Computed values

According to OFR2, klockmannite CuSe in P63/mmc has a cell length a of 3.962 angstrom and a unit cell dimension c of 17.203 angstrom. As measured, it has a = 3.938, c = 17.25 Å (klockmannite).